DFT results

Ni5Pt3 [P3m1, trigonal]
functional: PBEsol
volume per atom: 12.4 Å³/atom

Cu2InGaTe4 [I-4, tetragonal]
functional: r2SCAN+rVV10 and r2SCAN
maximum thickness-shear electromechanical coupling coefficient k²: 0.0 %
largest effective transverse piezoelectric coefficient of a clamped film: 0.03 C/m²
largest piezoelectric energy harvesting (PEH) figure of merit: 0.01 GPa